| Compound | Symmetry | Theory | Calculated E$_{g}$ (nonpolar reference) [eV] |
|---|---|---|---|
| Sr3Gd4O9 | R3 | DFT (r2SCAN) | 3.61 |
| MgHgS2 | Pna21 | DFT (r2SCAN) | 1.00 |
| orthorhombic CaTi$_{2}$O$_{2}$(PO$_{4}$)$_{2}$ | Fdd2 | DFT (r2SCAN) | 2.57 |
| MnSc2VO6 | P1 | r2SCAN+U | 0.95 |
| ferroelectric CsH$_{2}$PO$_{4}$ | - | DFT (r2SCAN) | 5.99 |